Simulation summary

| Crystal | Space group | Case | Theory | Volume [Å³/atom] |
|---|---|---|---|---|
| Rb₂K₂AgAuP₂ | Pm | -0.75% biaxial strain in the (010) plane | r2SCAN | 29.4 |
| bismuth oxysulfide | C2/c | - | r2SCAN | 20.2 |
| AgNiIn₂ | P6̄m2 | - | MACE-MPA-0 (machine-learned potential) | 19.0 |
| Ba₂RhPdIn₆ | Immm | - | r2SCAN | 28.1 |
| Cu₀.₁₂₅Ag₀.₈₇₅AlS₂ | I4̄2d | disordered solid solution | r2SCAN | 20.9 |
| Cs₂KCu₂Br₆ | C2/m | - | r2SCAN+U+rVV10 | 35.7 |
| Sc₄AgNi₂Cd | R3̄m | - | r2SCAN | 18.2 |
| TlGaF₆ | R3̄ | - | r2SCAN | 13.3 |
| Ga2Al2S2TeSe3 | P1 | - | r2SCAN | 25.5 |
| MgPd₄Pt | Cmmm | - | r2SCAN | 15.1 |
| high-temperature yttrium borohydride | - | - | r2SCAN | 10.4 |
| Hf₃Zr₂SSe₉ | Cm | - | r2SCAN+D3(BJ) | 25.1 |